First-principles data

HfO2(001) (baddeleyite type)/Hf(0001) interface / r2SCAN+rVV10 / equilibrium interfacial distance d0: 1.01 Å
Rh(001) on YF3(111) (β-YF3 structure) / r2SCAN+rVV10 / equilibrium interfacial distance d0: 2.12 Å